[r2SCAN meta-GGA] rhombohedral Li6CdPb in R-3m, rhombohedral: ρ × λ (worst axis) = 18.3 ×10⁻¹⁶ Ω m²
[r2SCAN meta-GGA] tetragonal ScTaSn in P4/nmm, tetragonal: ρ × λ (worst axis) = 31.3 ×10⁻¹⁶ Ω m², transport spin polarization = 19 %
[r2SCAN meta-GGA] hexagonal BaInSn in P-6m2, hexagonal: ρ × λ (worst axis) = 42.8 ×10⁻¹⁶ Ω m²
[r2SCAN meta-GGA] tetragonal Ca2MgZn in P4/mmm, tetragonal: ρ × λ (worst axis) = 13.3 ×10⁻¹⁶ Ω m²